DFT results

C10H12F4I2N2O2 in P21/c, no. 14 was studied in r2SCAN+rVV10, where its mean atoms-in-molecules (AIM) basin volume for C equals 8.1 Å³, its mean atoms-in-molecules (AIM) basin volume for H equals 6.6 Å³, its mean atoms-in-molecules (AIM) basin volume for O equals 15.2 Å³, its mean atoms-in-molecules (AIM) basin volume for N equals 9.6 Å³, its mean atoms-in-molecules (AIM) basin volume for I equals 46.6 Å³ and its mean atoms-in-molecules (AIM) basin volume for F equals 14.1 Å³.